## CuHgPuO5 (C2/c, monoclinic)
r2SCAN+U results
formation energy: -1.6 eV per atom

## Cs4MgCdPb2 (C2/m, monoclinic)
DFT-r2SCAN results
formation energy: -0.3 eV per atom